Formula, Space group, Method, Result
Ta5S8, P312, r2SCAN+rVV10, unit cell volume (39 atoms) 708.2 Å³; volume per atom 18.16 Å³
rubidium tetrathiotungstate (Rb2WS4), "P21/m, no. 11", HSE06+D3, unit cell volume 403.3 Å³; number of formula units Z 2; volume per atom 28.81 Å³